Calculated properties

Crystal, Space group, Theory, Result
C8H16N2O4, P21, r²SCAN+rVV10, ΔE_hull 114 meV atom⁻¹; cohesion energy 4.44 eV/atom; theoretical density 1.35 g/cc
triclinic C13H22O4, P-1, r²SCAN+rVV10, computed band gap 5.7 eV
tetragonal Ba3Fe2O6, I4/mmm, r²SCAN+U, shortest Fe–O bond length 1.89 Å; shortest Ba–O bond length 2.74 Å
rhombohedral SbSiTe3, R-3, HSE06+SOC, σ/τ at zero doping and T = 600 K 0.0054 ×10¹⁸ per Ω m s; σ/τ at zero doping and T = 900 K 0.088 ×10¹⁸ per Ω m s